Simulation summary

Formula, Symmetry, Method, Average net Bader charge per Ba atom [e], Average net Bader charge per Ta atom [e], Average net Bader charge per O atom [e], Average net Bader charge per N atom [e]
Ba10N9O21Ta10, #47, r²SCAN, 1.53, 2.80, -1.35, -1.65